DFT results

According to r²SCAN, CaCoSn3 (I4mm, No. 107) has an absorptive part of the interband relative permittivity at 3 eV of 15 and an absorptive part of the interband relative permittivity at 5 eV of 7.5.

According to r2SCAN+rVV10, Zn2GaTe4 (I-42m, No. 121) has an absorptive part of the interband relative permittivity at 0.5 eV of 12, an absorptive part of the interband relative permittivity at 0.75 eV of 10, an absorptive part of the interband relative permittivity at 1 eV of 5.0, an absorptive part of the interband relative permittivity at 1.25 eV of 3.0, an absorptive part of the interband relative permittivity at 1.5 eV of 1.6 and an absorptive part of the interband relative permittivity at 2 eV of 0.83.

According to r²SCAN, Ca2Ag3InAl4 (P-4m2, No. 115) has an absorptive part of the interband relative permittivity at 3 eV of 12 and an absorptive part of the interband relative permittivity at 5 eV of 4.1.

According to r²SCAN, CaCu5Al2 (Immm, No. 71) has an absorptive part of the interband relative permittivity at 3 eV of 5.9 and an absorptive part of the interband relative permittivity at 5 eV of 5.2.

At the r²SCAN level, Pd6AlTe (P4/mmm, No. 123) shows an absorptive part of the interband relative permittivity at 3 eV of 13 and an absorptive part of the interband relative permittivity at 5 eV of 6.0.

According to r²SCAN, Nb3Rh4Pd (Pmma) has an absorptive part of the interband relative permittivity at 3 eV of 25 and an absorptive part of the interband relative permittivity at 5 eV of 11.

According to r²SCAN, Cu6AgZn12 (R-3, No. 148) has an absorptive part of the interband relative permittivity at 0.5 eV of 48, an absorptive part of the interband relative permittivity at 0.75 eV of 13, an absorptive part of the interband relative permittivity at 1 eV of 6.4, an absorptive part of the interband relative permittivity at 1.25 eV of 6.1, an absorptive part of the interband relative permittivity at 1.5 eV of 12 and an absorptive part of the interband relative permittivity at 2 eV of 18.

At the r²SCAN level, Ca2Ni2Al (C2/c, No. 15) shows an absorptive part of the interband relative permittivity at 0.5 eV of 73, an absorptive part of the interband relative permittivity at 0.75 eV of 52, an absorptive part of the interband relative permittivity at 1 eV of 42, an absorptive part of the interband relative permittivity at 1.25 eV of 27, an absorptive part of the interband relative permittivity at 1.5 eV of 22 and an absorptive part of the interband relative permittivity at 2 eV of 16.

At the r2SCAN+rVV10 level, La6Ir2TeSe3 (C2/m, No. 12) shows an absorptive part of the interband relative permittivity at 3 eV of 11 and an absorptive part of the interband relative permittivity at 5 eV of 9.5.

At the r²SCAN level, Mg4Ag15Ga (P4/mmm) shows an absorptive part of the interband relative permittivity at 0.5 eV of 49, an absorptive part of the interband relative permittivity at 0.75 eV of 16, an absorptive part of the interband relative permittivity at 1 eV of 7.5, an absorptive part of the interband relative permittivity at 1.25 eV of 4.2, an absorptive part of the interband relative permittivity at 1.5 eV of 2.5 and an absorptive part of the interband relative permittivity at 2 eV of 2.6.

At the r²SCAN level, Sc8GeP3Te4 (R-3m, No. 166) shows an absorptive part of the interband relative permittivity at 3 eV of 9.8 and an absorptive part of the interband relative permittivity at 5 eV of 8.6.

According to r²SCAN, Pd4AgS (C2/c, No. 15) has an absorptive part of the interband relative permittivity at 3 eV of 12 and an absorptive part of the interband relative permittivity at 5 eV of 6.1.

At the r²SCAN level, Mg2InSn2 (P4/mbm, No. 127) shows an absorptive part of the interband relative permittivity at 3 eV of 9.3 and an absorptive part of the interband relative permittivity at 5 eV of 2.2.

At the r²SCAN level, Ba2Au6ZnAl (R-3m) shows an absorptive part of the interband relative permittivity at 3 eV of 5.9 and an absorptive part of the interband relative permittivity at 5 eV of 4.8.

According to r²SCAN, La2Ga3 (Cmce, No. 64) has an absorptive part of the interband relative permittivity at 0.5 eV of 51, an absorptive part of the interband relative permittivity at 0.75 eV of 31, an absorptive part of the interband relative permittivity at 1 eV of 26, an absorptive part of the interband relative permittivity at 1.25 eV of 27, an absorptive part of the interband relative permittivity at 1.5 eV of 28 and an absorptive part of the interband relative permittivity at 2 eV of 28.

According to r²SCAN, Y6SiS5 (C2/m, No. 12) has an absorptive part of the interband relative permittivity at 3 eV of 4.7 and an absorptive part of the interband relative permittivity at 5 eV of 4.5.

According to r²SCAN, Y2Mg3Au2 (C2/m, No. 12) has an absorptive part of the interband relative permittivity at 0.5 eV of 74, an absorptive part of the interband relative permittivity at 0.75 eV of 57, an absorptive part of the interband relative permittivity at 1 eV of 41, an absorptive part of the interband relative permittivity at 1.25 eV of 27, an absorptive part of the interband relative permittivity at 1.5 eV of 21 and an absorptive part of the interband relative permittivity at 2 eV of 14.

According to r²SCAN, CaCu5Ga7 (Imm2, No. 44) has an absorptive part of the interband relative permittivity at 0.5 eV of 98, an absorptive part of the interband relative permittivity at 0.75 eV of 58, an absorptive part of the interband relative permittivity at 1 eV of 53, an absorptive part of the interband relative permittivity at 1.25 eV of 45, an absorptive part of the interband relative permittivity at 1.5 eV of 47 and an absorptive part of the interband relative permittivity at 2 eV of 32.

According to r²SCAN, V5Mn4Co (P4/mmm, No. 123) has an absorptive part of the interband relative permittivity at 0.5 eV of 67, an absorptive part of the interband relative permittivity at 0.75 eV of 42, an absorptive part of the interband relative permittivity at 1 eV of 33, an absorptive part of the interband relative permittivity at 1.25 eV of 27, an absorptive part of the interband relative permittivity at 1.5 eV of 25 and an absorptive part of the interband relative permittivity at 2 eV of 20.

According to r²SCAN, ZrRhSi (P21/m, No. 11) has an absorptive part of the interband relative permittivity at 3 eV of 16 and an absorptive part of the interband relative permittivity at 5 eV of 9.0.

At the r²SCAN level, HfRhCuGa (F-43m, No. 216) shows an absorptive part of the interband relative permittivity at 3 eV of 23 and an absorptive part of the interband relative permittivity at 5 eV of 16.

According to r²SCAN, MnIr3 (I4/mmm, No. 139) has an absorptive part of the interband relative permittivity at 3 eV of 24 and an absorptive part of the interband relative permittivity at 5 eV of 7.3.

According to r²SCAN, YCoSi (P4/nmm, No. 129) has an absorptive part of the interband relative permittivity at 0.5 eV of 51, an absorptive part of the interband relative permittivity at 0.75 eV of 39, an absorptive part of the interband relative permittivity at 1 eV of 29, an absorptive part of the interband relative permittivity at 1.25 eV of 21, an absorptive part of the interband relative permittivity at 1.5 eV of 17 and an absorptive part of the interband relative permittivity at 2 eV of 15.

At the r²SCAN level, TaFeIrZn (F-43m) shows an absorptive part of the interband relative permittivity at 3 eV of 20 and an absorptive part of the interband relative permittivity at 5 eV of 11.